PET-OMat-S (machine-learned potential) gives intermetallic FeMnNi3 (Imm2) a cell volume of 114.5 Å³ and a number of atoms in the cell of 10. r²SCAN+D3(BJ)-ATM gives C7H5As (Pc) a cell volume (Z = 2) of 324.5 Å³ and a volume per atom of 12.48 Å³.